compound & method & E$_{vac}$ − E$_{VBM}$ [eV] \\
\hline
layered LiNbO$_2$(0001) surface & r2SCAN & 1.30 \\